Within r²SCAN's bands fitted to HSE06's (with spin-orbit coupling), orthorhombic KAlSb4 (Pnma, #62) (temperature: 600, bands: hse06, carriers: electrons, doping: 19) is found to have a band gap of the bands used, in HSE06 with spin-orbit coupling of 0.66 eV.